Computed values

Lu2MnS4 (space group Fd-3m) (at 600 K) was studied in DFT (r2SCAN), where its heat-carrier mean free path (median) equals 91 nm, its median group velocity v_g of the heat carriers equals 2.1 km s⁻¹ and its median lifetime of heat-carrying phonons equals 34 ps. Within DFT (r2SCAN), Co2MnSe4 (space group C2/m) (at 600 K) is found to have a heat-carrier mean free path (median) of 6.7 nm, a median group velocity v_g of the heat carriers of 2.2 km s⁻¹ and a median lifetime of heat-carrying phonons of 3.0 ps.